First-principles data

According to DFT-PBEsol, CaMnZnF6 in P312 has a volume of 13.4 Å³/atom.

According to DFT-PBEsol, MnFeIr$_{2}$Co$_{2}$In$_{2}$ in P$\bar{4}$m2 (P$\bar{4}$m2-ordered, unlike-pair fraction 100%) has a volume of 14.1 Å³/atom.

At the DFT-r2SCAN level, Ba$_{2}$ScGaO$_{5}$ in Imma shows a volume of 15.3 Å³/atom.

According to DFT-PBEsol, CaPd4O8 in R-3m has a volume of 13.9 Å³/atom.

At the r2SCAN+rVV10 level, C6H18Si2Se in C2/c shows a volume of 10.1 Å³/atom.

According to DFT-r2SCAN, CuZn$_{2}$O$_{3}$ in Imm2 has a volume of 10.1 Å³/atom.

At the DFT-HSE06 level, PbCd$_{2}$SSe$_{2}$ in Cm shows a volume of 30.9 Å³/atom.

At the SCAN+rVV10 level, LiH4WNS4 in I-4 shows a volume of 16.7 Å³/atom.

At the DFT-r2SCAN level, LaAcNi2Sb2 in P-3m1 shows a volume of 24.7 Å³/atom.

According to DFT-r2SCAN, Sc$_{2}$RuCuGa$_{4}$ in Amm2 has a volume of 16.3 Å³/atom.

According to DFT-r2SCAN, ZnIn$_{2}$SiN$_{4}$ in P$\bar{4}$2m has a volume of 12.7 Å³/atom.

At the DFT-r2SCAN level, Co$_{4}$PdPt$_{3}$ in C2/m shows a volume of 13.3 Å³/atom.